Calculated properties

compound & symmetry & theory & plasma frequency [eV] & rms Fermi velocity [×10⁵ m/s] & resistivity times mean free path [×10⁻¹⁶ Ω m²] & lowest plasma frequency [eV] & highest plasma frequency [eV] & resistivity times mean free path along best axis [×10⁻¹⁶ Ω m²] \\
\hline
La2FeC2 & C2/m, #12 & r2SCAN & 1.68 & 2.35 & 45.0 & 1.16 & 2.31 & 25.3 \\